Within r2SCAN+rVV10, Ba4AsTe2Cl in P2/m is found to have a mean electron mass of 0.42 m_e. Co2Ca4BaN4 in P4/ncc, tetragonal was studied in r2SCAN, where its mean electron mass equals 2.00 m_e. Nb2Br7Cl in Cm, monoclinic was studied in r2SCAN, where its mean electron mass equals 1.85 m_e. Within r2SCAN+rVV10, C16H13ClOS in Cc, monoclinic is found to have a mean electron mass of 6.20 m_e.